[r2SCAN] Ca4ZrN4 [P-1], (01-1) surface, ending in Ca over N and Ca: empty surface states below conduction bottom = 0.53 eV, tensile surface stress averaged over directions = 0.7 N/m
[r²SCAN+rVV10] cubic Pb3P2S8 [No. 198], (1 1 0) facet, top layer half a plane of Pb2S4, then S: empty surface states below conduction bottom = 0.65 eV, tensile surface stress averaged over directions = 0.1 N/m
[r2SCAN] tetragonal Sr3Cu2Sc2O5S2 [No. 139], (1 0 1) facet, top layer half a plane of Sr, then O: empty surface states below conduction bottom = 0.30 eV, tensile surface stress averaged over directions = 0.8 N/m
[r2SCAN] tetragonal Ca3Ga2O6 [No. 139], (1 0 1) facet, top layer GaO, then O: empty surface states below conduction bottom = 0.13 eV, tensile surface stress averaged over directions = 2.0 N/m
[r2SCAN] ErAsTe [Pnma], (001) surface, ending in Er over Te (remark: 4f levels left out): empty surface states below conduction bottom = 0.13 eV, tensile surface stress averaged over directions = 0.1 N/m